DFT results

Formula	Space group	System	Theory	Remark	Result
stannite Cu2CdSiTe4	I-42m	P on Si's site, in the growth that favours it most	r2SCAN+rVV10 with HSE06 band edges	-	formation energy in the +1 charge state with the Fermi level at the valence band maximum 1.20 eV; formation energy in the 0 charge state with the Fermi level at the valence band maximum 1.83 eV; formation energy in the -1 charge state with the Fermi level at the valence band maximum 2.85 eV
Ca2FeScO5	Pmc21	-	r2SCAN+U	-	largest site-resolved magnetic moment 3.72 μ_B; magnetization 0.00 T; energy of the lowest non-ferromagnetic order relative to the ferromagnetic state -84.9 meV per magnetic atom
Sr2FeF7	P21/c	-	r2SCAN+U	-	B/G ratio 2.18; longitudinal wave velocity 5.31 km s⁻¹; shear-wave speed cs 2.83 km s⁻¹; mean sound velocity vm 3.16 km s⁻¹; TD 398 K; minimum lattice thermal conductivity 1.1 W/mK
Sc0.625Y0.375VO4	I41/amd	random alloy	HSE06 hybrid DFT	-	computed Eg^SOC 4.26 eV; computed band gap bowing parameter 0.13 eV
NaBaAlF6	Pna21	-	r2SCAN meta-GGA	-	mean Bader atomic volume of sodium 8.3 Å3; mean Bader atomic volume of barium 23.7 Å3; mean Bader atomic volume of aluminum 3.0 Å3; mean Bader atomic volume of fluorine 14.8 Å3
KAl2(PO4)2(OH)·4H2O	Pba2	-	r2SCAN+rVV10 and r2SCAN	signs depend on the cell's orientation	e15 -0.50 C/m²; e24 -0.79 C/m²; e31 -0.23 C/m²; e32 -0.18 C/m²; e33 -0.75 C/m²
Ba2SnSbAs	P21/m	-	r2SCAN+rVV10	-	elastic constant C11 37.5 GPa; elastic constant C12 17.9 GPa; elastic constant C13 25.8 GPa; elastic constant C22 56.1 GPa; elastic constant C23 27.6 GPa; elastic constant C33 48.6 GPa
cuprite Cu2O	-	interstitial hydrogen atom (H_i)	HSE06 hybrid DFT	the host may rearrange around H_i(-1)	net spin magnetic moment ms at defect charge -1 0 μ_B
VIr3Ga2	P4/mmm	at 5 GPa	SevenNet-l3i5 (machine-learned potential)	-	incompressibility 256 GPa
Sc4PdZn2In	R-3m	-	r2SCAN meta-GGA	-	incompressibility 87 GPa
Sc4Co2RhGa	R-3m	-	r2SCAN meta-GGA	-	mean Bader atomic volume of scandium 10.9 Å3; mean Bader atomic volume of cobalt 20.5 Å3; mean Bader atomic volume of rhodium 26.0 Å3; mean Bader atomic volume of gallium 24.0 Å3
BaAuO2	C2/m	on the lattice of CaAuO2	HSE06 hybrid DFT	-	computed energy gap 2.28 eV
CsLaHgTe3	Cmcm	-	r2SCAN+rVV10 shifted to the HSE06 gap	-	refractive index in the long-wavelength limit 2.63; high-frequency relative permittivity 6.92; refractive index at 589 nm 3.06; double refraction at long wavelengths 0.194; birefringence (λ = 589 nm) 0.303; energy at which direct absorption first reaches 1 per micrometre 1.99 eV
BaSr2CaSe4	P2/m	-	HSE06 hybrid DFT	-	lowest zone-centre optic mode frequency (negative when imaginary) 64.71 cm^-1
2H-MoS2	P63/mmc	gold-on-molybdenum substitution (AuMo), at the chemical potential limit most favorable to the defect	r2SCAN+rVV10 with HSE06 band edges	-	formation energy (EF = Eg/2) 4.28 eV
LaZn	Cmcm	-	r2SCAN meta-GGA	-	interband contribution to ε2 at 0.5 eV 64; interband contribution to ε2 at 0.75 eV 53; interband contribution to ε2 at 1 eV 41; interband contribution to ε2 at 1.25 eV 32; interband contribution to ε2 at 1.5 eV 33; interband contribution to ε2 at 2 eV 19
Y3SnCN	P-3m1	-	r2SCAN with spin–orbit coupling	-	MAE 0.013 meV per magnetic atom
Sr6RhAg2	P21/c	-	r2SCAN meta-GGA	-	⟨q_Bader⟩(Sr) 1.04 e; ⟨q_Bader⟩(Rh) -2.38 e; ⟨q_Bader⟩(Ag) -1.92 e
Ge2H6Cl5SeTa	Cmc21	-	r2SCAN+D3(BJ)+SOC	-	computed energy gap 2.74 eV
RbNpSnTe3	P21/m	-	r2SCAN+rVV10	-	hole effective mass along the b axis 0.27 mₑ
BaMnIrO6	P312	T/K = 300	r2SCAN+U	-	50% thermal conductivity accumulation frequency 60 cm^-1; 90% thermal conductivity accumulation frequency 170 cm^-1
Sc3InO	Pm-3m	-	DFT-LDA	-	ΔEf -1.76 eV atom⁻¹
Pa3UN7	Cmcm	-	r2SCAN shifted to the HSE06 gap	-	computed absorption edge offset above Eg 0.39 eV; energy at which direct absorption first reaches 10 per micrometre 3.09 eV; direct optical absorption coefficient α at λ = 589 nm 0.00 per μm; ideal solar conversion efficiency of a 0.5 micron thick PV cell without phonon-assisted absorption 7.4 %
Rb2HgSnTe4	I-42m	electrons	r2SCAN with spin–orbit coupling	The undoped crystal's own electrons and holes change the coefficient by 10 μV/K or more up to 10¹⁸ per cm³ at 900 K, and the second set's often at heavier doping and lower temperature too. Those values hang on the gap, and on giving electrons and holes the same relaxation time. r2SCAN usually makes a gap too narrow. HSE06 gives these bands a gap of 1.00 eV	thermoelectric power (TEP) at 300 K with doping of 1e+18 per cubic centimetre -339 uV/K; thermoelectric power (TEP) at 300 K with doping of 1e+19 per cubic centimetre -156 uV/K; thermoelectric power (TEP) at 300 K with doping of 1e+20 per cubic centimetre -44 uV/K
YNiGe2	Cmcm	-	r2SCAN meta-GGA	-	worst-axis ρ0λ 23.2 ×10⁻¹⁶ Ω m²
Ca4SbAsO	I4mm	T/K = 600	r2SCAN meta-GGA	-	wavenumber below which modes carry 50% of the heat in a polycrystal with 100 nm grains 64 cm^-1; wavenumber below which modes carry 90% of the heat in a polycrystal with 100 nm grains 247 cm^-1
TlIrP2S7	C2	-	HSE06 hybrid DFT	-	computed energy gap 2.60 eV
Cs2LiPS4	Fddd	-	r2SCAN+rVV10	-	size of the Li NMR quadrupolar coupling CQ 0.011 MHz; frequency of the uppermost Li NQR line 0.005 MHz; phosphorus electric field gradient (Vzz) 0.116 ×10²¹ V/m²; P quadrupolar asymmetry parameter ηQ 0.65; sulfur electric field gradient (Vzz) 18.9 ×10²¹ V/m²; S quadrupolar asymmetry parameter ηQ 0.03
AsTe2	P21	-	r2SCAN+rVV10	-	energy above hull (E_hull) 48 meV/atom; cohesion energy 2.65 eV atom⁻¹; theoretical density 5.89 g/cm3; formation energy with SOC 0.043 eV atom⁻¹
Ta2NbZn	P4/mmm	-	r2SCAN meta-GGA	-	interband contribution to ε2 at 3 eV 18; interband contribution to ε2 at 5 eV 12
ThNiSi	I41md	-	r2SCAN meta-GGA	-	nearest-neighbour bond length d(Ni–Si) 2.33 angstrom; nearest-neighbour bond length d(Th–Ni) 3.03 angstrom
La3IrIn3Sn2	P-62m	-	r2SCAN meta-GGA	-	mean Bader atomic volume of lanthanum 24.2 Å3; mean Bader atomic volume of iridium 27.3 Å3; mean Bader atomic volume of indium 24.2 Å3; mean Bader atomic volume of tin 34.3 Å3